DFT results

cubic TiN(100) on marcasite-type OsSb2(101); r2SCAN+rVV10 (remark: this method failed a lab check: work of separation); work of separation W_sep: 1.52 J/m2
I4/mmm In(101) on P63/mmc Ti2GaN(0001), fit 3; r2SCAN+rVV10; work of separation W_sep: 3.05 J/m2; minimum interfacial distance: 2.82 Å; contact potential difference: -0.929 eV
tetragonal ZrSiSe(001) on fcc Cu(100), lattice match 2; r2SCAN+rVV10; work of separation W_sep: 1.25 J/m2; minimum interfacial distance: 2.38 Å; contact potential difference: 0.279 eV
orthorhombic Ni3B(011) on fcc Cu(100), lattice match 2; r2SCAN+rVV10; work of separation W_sep: 3.70 J/m2; minimum interfacial distance: 2.20 Å; contact potential difference: 0.396 eV
TiO2(112) [I41/amd] on chalcopyrite CaGeN2(001); r2SCAN+rVV10; work of separation W_sep: 2.43 J/m2; minimum interfacial distance: 1.80 Å; interface dipole potential: 1.19 eV
tetragonal TaAs(001) on tetragonal Fe2B(001); r2SCAN+rVV10; work of separation W_sep: 2.90 J/m2; minimum interfacial distance: 2.22 Å; contact potential difference: -1.01 eV
cubic Rb2O(100) on orthorhombic GeAsSe(001); r2SCAN+rVV10; work of separation W_sep: 0.392 J/m2; minimum interfacial distance: 3.48 Å; interface dipole potential: -2.70 eV
orthorhombic MgGeN2(100) on zircon-type TbAsO4(110); r2SCAN+rVV10; work of separation W_sep: 1.72 J/m2; minimum interfacial distance: 1.74 Å; interface dipole potential: -1.20 eV